Simulation summary

Compound & Symmetry & System & Method & Result \\
\hline
NaCl-type barium polonide & - & temperature: 300 & DFT (r2SCAN) & lattice thermal conductivity along c at 300 K by the Boltzmann equation in r2SCAN 5.58 W/(m K) \\
Mg$_3$Zn(O$_2$)$_4$ & R$\bar{3}$ & temperature: 300 & DFT (r2SCAN) & lattice thermal conductivity along c at 300 K by the Boltzmann equation in r2SCAN 15.35 W/(m K); rise in the lattice thermal conductivity in r2SCAN at 300 K with one isotope of each element 3.7 % \\
CsScHf7O16 & P1 & temperature: 300 & DFT (r2SCAN) & lattice thermal conductivity along c at 300 K by the Boltzmann equation in r2SCAN 3.77 W/(m K) \\
MgZnCl$_4$ & I4$_1$cd & temperature: 300 & DFT (r2SCAN) & lattice thermal conductivity along c at 300 K by the Boltzmann equation in r2SCAN 0.40 W/(m K) \\
copper tantalum telluride & P$\bar{4}$3m & temperature: 300 & r2SCAN+rVV10 & lattice thermal conductivity along c at 300 K by the Boltzmann equation in r2SCAN 5.06 W/(m K) \\
PbInSeI & R3m & temperature: 300 & r2SCAN+rVV10 & lattice thermal conductivity along c at 300 K by the Boltzmann equation in r2SCAN 0.57 W/(m K) \\
Cd2ZnS3 & Cmc21 & temperature: 300 & DFT (r2SCAN) & lattice thermal conductivity along c at 300 K by the Boltzmann equation in r2SCAN 9.33 W/(m K); rise in the lattice thermal conductivity in r2SCAN at 300 K with one isotope of each element 3.53 % \\
zircon-type yttrium arsenate & I4$_1$/amd & temperature: 300 & DFT (r2SCAN) & lattice thermal conductivity along c at 300 K by the Boltzmann equation in r2SCAN 18.04 W/(m K) \\